Calculated properties

[r2SCAN+U] V12La11O36 in #1: 44 component of the elastic stiffness tensor in Voigt notation = 87.3 GPa, 55 component of the elastic stiffness tensor in Voigt notation = 77.0 GPa, 66 component of the elastic stiffness tensor in Voigt notation = 83.8 GPa, 14 component of the elastic stiffness tensor in Voigt notation = -8.4 GPa, 15 component of the elastic stiffness tensor in Voigt notation = -9.9 GPa, 16 component of the elastic stiffness tensor in Voigt notation = 0.7 GPa
[r²SCAN] Ni2RhSe4 in Imma: n(Ni 3d) per atom summed over filled states = 8.7, centroid of the occupied Ni 3d PDOS (EF = 0) = -2.25 eV, n(Rh 4d) per atom summed over filled states = 8.0, centroid of the occupied Rh 4d PDOS (EF = 0) = -2.87 eV, n(Se 4p) per atom summed over filled states = 4.4, centroid of the occupied Se 4p PDOS (EF = 0) = -4.00 eV
[r²SCAN] NiMg2CaGe3(10-1) surface in #12, no spin: surface formation energy = 0.79 J m-2
[HSE06] CeTe2Br2 in #12: calculated smallest direct band-gap energy Eg,dir = 0.55 eV
[GAM] neptunium trihydride in #164, +2.4% biaxial strain in the (0001) plane: net magnetization = 0.00 μB/atom
[r²SCAN] MnPd5In4 in P4/mmm: net magnetization = 0.45 μB/atom
[r2SCAN+U+rVV10] fresnoite-type N2H8V3O8: first-order pressure coefficient of the electronic gap = -21.6 meV/GPa, calculated band-gap deformation potential dE_g/d ln V = 0.71 eV, calculated rate of change of the minimum vertical gap with the natural logarithm of volume = 0.74 eV, fractional change in magnetic moment per fractional change in volume = 0.07, incompressibility K = 32.9 GPa
[r2SCAN with spin–orbit coupling] AgZn2AlTe4 in I-42m: intrinsic S at 900 K = -474 μV K⁻¹